Formula & Symmetry & Case & Method & Remark & Result \\
\hline
CaScIr & No. 129 & - & r²SCAN & - & total DOS at the Fermi energy calculated with SOC 0.23 per eV per atom; SOC-corrected cohesive energy 4.83 eV/atom \\
SiCN glass (atomic ratio Si:C:N = 57:31:12, 2.736 g/cm3) & - & - & r2SCAN+rVV10 & a learned potential made the glass & harmonic c$_{V}$ at 100 K 0.188 J/g·K; harmonic c$_{V}$ at 150 K 0.357 J/g·K; harmonic c$_{V}$ at 200 K 0.509 J/g·K; harmonic c$_{V}$ at 250 K 0.634 J/g·K; harmonic c$_{V}$ at room temperature 0.735 J/g·K; harmonic c$_{V}$ at 400 K 0.874 J/g·K \\
MnCo3P4 & Pm & - & r²SCAN & - & elastic tensor component C$_{46}$ -1.1 GPa \\
HfNiGe & No. 216 & - & SevenNet-l3i5 (machine-learned potential) & - & E$_{form}$ -0.69 eV/atom \\
Ti$_{3}$CoN & No. 63 & - & r²SCAN & - & intraband plasma frequency 2.46 eV; rms band velocity at the Fermi level 2.63 ×10⁵ m/s; resistivity–mean free path product (ρλ) 22.7 ×10⁻¹⁶ Ω m²; minimum plasma frequency 1.88 eV; maximum plasma frequency 3.28 eV; resistivity–mean free path product along the best axis 13.4 ×10⁻¹⁶ Ω m² \\
RbNaAsS$_{3}$ & No. 12 & - & r2SCAN+rVV10 & - & energy above hull (E$_{hull}$) 69 meV per atom; E$_{coh}$ 3.23 eV/atom; ρ 2.70 g/cm³ \\
Hf$_{7}$SiO$_{16}$ & No. 1 & - & r²SCAN & - & elastic tensor component C$_{45}$ -23.2 GPa; elastic tensor component C$_{46}$ 14.4 GPa; elastic tensor component C$_{56}$ 11.1 GPa \\
rutile tin(IV) oxide & No. 136 & lithium interstitial & r2SCAN with HSE06 band edges & - & transition level ε(+1/0) measured from the VBM 2.82 eV; donor ionization energy (+1/0) 0.03 eV \\